crystal & space group & theory & result \\
\hline
Al(NH$_3$)$_2$F$_3$ & C2/m, No. 12 & r2SCAN+rVV10 & F 2p orbital occupancy per atom 5.7; F 2p-band center vs. VBM (occupied states) -2.16 eV \\
CdAlAsSe & R3m, No. 160 & r2SCAN & average total dielectric constant (electronic + ionic) 10.2; average polar optical phonon (POP) energy 31 meV; mean phonon energy 22 meV \\
YSiS$_3$ & P2$_1$/c, No. 14 & r2SCAN & frequency of the most intense IR-active phonon 530 1/cm; intensity of the strongest infrared line 335 km/mol; total infrared intensity 2264 km/mol; highest polar LO phonon frequency 583 1/cm \\
Fe$_2$NiPt & P4/mmm, No. 123 & r2SCAN & mean atomic volume 12.6 Å^3/atom \\